Simulation summary

Calculations on orthorhombic Cs2Zn3Te4 (Ibam, no. 72) with GGA-PBE yield a mass per unit volume of 4.94 g cm⁻³, an energy relative to the most stable decomposition products of -8 meV atom⁻¹ and a cohesive energy (E_coh) of 2.32 eV/atom.
When unstrained SiO2 (low-quartz, P3121) is measured, the thermal conductivity is 7.6 W/(m K) (298 K, average over crystal directions). When unstrained SiO2 (α-quartz, P3121) is measured, the thermal conductivity is 6.8 W/(m K) (single crystal, in the basal plane, 273 K) and the thermal conductivity is 8.8 W/(m K) (single crystal, along c, 350 K). With GGA-PBEsol, we obtain for low quartz (silica) (uniaxial [0001] strain of +1.2%) a min. optical phonon freq. at Γ (imag. as negative) of 116.0 cm^-1, a direction-averaged lattice contribution to the thermal conductivity at 300 K of 4.648 W/mK, a κph(300 K) perpendicular to the c axis of 3.752 W/mK, a c-axis component of the lattice thermal conductivity tensor at 300 K of 6.440 W/mK and an average lattice thermal conductivity of the isotopically pure crystal at 300 K of 4.658 W/mK.
In experiments on Hg2WO4 (phase not stated), the formation enthalpy is -958 kJ/mol (298 K). With r2SCAN+rVV10, we obtain for monoclinic Hg2WO4 (mercurous tungstate) (P2/c, no. 13) a formation energy per atom of -1.51 eV/atom.
In experiments on MgO (Fm-3m) at ambient pressure, the Young's modulus is 310 GPa (ceramic, 298 K), the C11 is 297.08 GPa (single crystal, 298 K) and the C12 is 95.36 GPa (single crystal, 298 K). In experiments on MgO (periclase, Fm-3m), the shear modulus is 131 GPa (298 K, VRH aggregate from single-crystal moduli). In experiments on MgO (rock-salt, Fm-3m) at ambient pressure, the C44 is 154.6 GPa (single crystal, 293 K). With GGA-PBEsol, we obtain for periclase (magnesium oxide) (3 GPa) a GH of 131.8 GPa, an E_VRH of 314.2 GPa, a c11 of 318.9 GPa, a c12 of 95.18 GPa and a c44 of 147.2 GPa.
Calculations on a free-standing 2D crystal of SnS (tin monosulfide) (biaxially strained in plane by +1.5%) with BLYP yield a computed energy gap of 1.49 eV.
With HSE, we obtain for orthorhombic Cs2VAsO5 (Pma2, no. 28) a computed energy gap of 2.94 eV.
Calculations on tetragonal VTiNbN3 (I4mm, no. 107) with GGA-PBEsol yield a ρ0λ along c of 9.650 10⁻¹⁶ Ω m².
Calculations on orthorhombic Ca2SnO4 (calcium orthostannate) (Pbam, no. 55) with r²SCAN yield a formation energy per atom of -2.73 eV/atom.
Calculations on Na2Li2Ag2Se3 (I4mm) (temperature: 300) with PET-MAD, anharmonic (SCPH), on a structure that the potential relaxed and DFT didn't yield a MLIP-based SCPH lowest static phonon frequency of the superlattice at 300 K of 15 cm^-1, a static frequency of the softest cell-doubling mode at 300 K (SCPH, machine-learned potential) of 22 cm^-1, a lowest static optical phonon frequency at Γ, if that mode is polar (SCPH, ML potential, 300 K) of 40 cm^-1, a lattice anharmonicity σ from SCPH calculations at 300 K with a machine-learned force field of 0.38, a MLIP-based SCPH lattice vibrational free energy at 300 K of -36.9 meV atom⁻¹ and a lowest temperature of dynamical stability from SCPH with an MLIP of 0.0 K.
With r2SCANh, we obtain for ScWO4 (C2/m) a largest atomic magnetic moment of 0.29 Bohr magnetons and a saturation magnetisation μ_0M_s of 0.00 T.
Calculations on triclinic Rb2AtI6Br (P1, no. 1) with r2SCAN+rVV10 yield a cell volume per atom of 44.2 Å^3/atom.
Calculations on cubic ordered KI0.25Cl0.75 (Pm-3m, no. 221) with PBE+D3(BJ) yield an orientationally averaged effective hole mass (harmonic average) of 1.274 m_0.